- KP15 (P-1, #2): HSE06 computed band gap Eg 2.0 eV [measured: band gap = 1.8 eV (single crystal, photoluminescence band peak)]
- AgCa2Ge2 (C2/m, #12), cell parameters taken from Ca2CuGe2: r2SCAN computed band gap Eg 0.0 eV
- Ca2Al2O5 (Ima2), at 4 GPa: HSE06 computed band gap Eg 5.4 eV
- Ba5P3 (Cmcm, #63): HSE06 computed band gap Eg 0.0 eV
- ordered Sc0.75Ga0.25N (C2/m, #12), (0 1 0) face, t_film = 7.8 Å: HSE06 computed band gap Eg 1.8 eV
- InP, ε_biax = -2% in the (110) plane: HSE06 computed band gap Eg 1.4 eV [measured: unstrained InP (sphalerite, F-43m): band gap = 1.35 eV (at Γ)]
- TlGaPBi (Cc): PBEsol+D3(BJ) computed band gap Eg 0.0 eV
- Ca2Li2Si5O13 (P-1, #2): DD-r²SCANH computed band gap Eg 9.0 eV
- ZnRh8Y3 (R3m, #160): r2SCAN computed band gap Eg 0.0 eV
- MnNi4MgO7 (C2/m, #12): HSE06 computed band gap Eg 2.5 eV
- Na2Ni2RuO6 (C2/m): HSE06 computed band gap Eg 1.7 eV
- PuNiAs (P63/mmc): HSE06 computed band gap Eg 0.0 eV
- Pt5Pd4Ru (P4/mmm, #123): r2SCAN computed band gap Eg 0.0 eV
- Ga2Co2Se5 (P-3m1, #164), under 3 GPa: HSE06+SOC computed band gap Eg 0.0 eV
- ordered AgBSe1.5S0.5 (C2, #5): HSE06 computed band gap Eg 2.6 eV
- Sn2HfBa3O9 (P-3m1, #164): PBEsol computed band gap Eg 2.6 eV
- wurtzite MgTe (P6_3mc, #186): HSEsol computed band gap Eg 3.3 eV [measured: band gap = 3.49 eV (β, wurtzite, direct)]
- C10H9FN2O4 (P-1, #2): HSE06 computed band gap Eg 3.3 eV
- Co2AuS4 (Fd-3m): HSE06 computed band gap Eg 0.0 eV
- Mn3Ti2Zr3 (P6_3/mmc, #194): r2SCAN computed band gap Eg 0.0 eV
- SnWMoSe6 (Cm), on the lattice of SnWMoS6: mTASK computed band gap Eg 0.0 eV
- RuMnNa2O6 (P2_1/c, #14): r²SCAN+U computed band gap Eg 0.0 eV
- TlCsI2Br6 (P-1, #2): r²SCAN+rVV10 computed band gap Eg 1.3 eV
- AlMn (Pm-3m, #221), (1 1 0) face, t_film = 6.2 Å: HSE12s computed band gap Eg 0.0 eV
- Al2ZnMgSr (Imm2, #44): r2SCAN computed band gap Eg 0.0 eV
- double perovskite WCdSr2O6 (P2_1/c, #14): HSE06 computed band gap Eg 4.7 eV
- HgSiSb2 (I-42d): HSE06+D3 computed band gap Eg 0.4 eV
- CoLi8O5F (P1, #1): HSE06 computed band gap Eg 3.4 eV
- Ca3In2P4 (Pnnm): HSE06 computed band gap Eg 1.5 eV
- PuFeSrO5 (C2/c, #15): HSE06 computed band gap Eg 2.7 eV
- Pb3SnCd2Te6 (P3m1): HSE06 (remark: doubtful) computed band gap Eg 0.3 eV
- Ir3Cs2Sb3 (P6_3/mcm, #193): HSE06 computed band gap Eg 1.2 eV